Calculated properties

compound & symmetry & theory & remark & energy of mixing from Li2HfZn3 and Li2HfIn3 in the P4/mmm structure [meV/atom] \\
\hline
Li2HfZn2In & I4/mmm, tetragonal & r²SCAN+SOC & doubtful & 4.903 \\